Simulation summary

crystal, space group, method, result
Sc2AlCo3, R-3m, SevenNet-l3i5 (machine-learned potential), "cell volume V (hexagonal axes, Z = 3) 258.1 Å³"
LiMgAl3Si9O24, R3, r2SCAN, cell volume V (hexagonal axes) 2011 Å³; number of formula units Z 3
NaMgP, Cmc21, PBEsol, cell volume V (Z = 4) 294.5 Å³
MnPt6Cu, Fm-3m, r2SCAN, cell volume V (32 atoms) 470.7 Å³
Be2Mg3Se2Te3, R3m, r2SCAN+rVV10, cell volume V (hexagonal axes) 784.2 Å³; number of atoms in the cell 30
RbTiCdAs2, Cccm, r2SCAN, cell volume V (20 atoms) 557.0 Å³
AgPbBr3, Pm, r2SCAN+rVV10, cell volume V (Z = 1) 175.0 Å³
ordered Ga0.5Al0.5Sb, Cm, PBE, cell volume V (8 atoms) 191.2 Å³
wurtzite AlP, P63mc, PBEsol, cell volume V (Z = 2) 81.88 Å³
La3FeSn, P4mm, r2SCAN, cell volume V (Z = 1) 144.7 Å³
Cu2MgAl2Te5, Cm, r2SCAN, cell volume V (20 atoms) 576.4 Å³
Mo (molybdenum), -, PBEsol, cell volume V (2 atoms) 30.83 Å³
BaSrReSnO6, P3m1, PBE, cell volume V 210.2 Å³; number of atoms in the cell 10; volume per atom 21.02 Å³
ScAlSe3, Ama2, HSE06+D3, cell volume V 496.8 Å³; number of formula units Z 4
BiSe (bismuth monoselenide), P6_3mc, GFN1-xTB (tight binding), cell volume V 106.7 Å³; number of atoms in the cell 4; volume per atom 26.68 Å³
PbSi3CGe3, R3m, MACE-MPA-0 (machine-learned potential), cell volume V (hexagonal axes) 505.2 Å³; number of formula units Z 3; volume per atom 21.05 Å³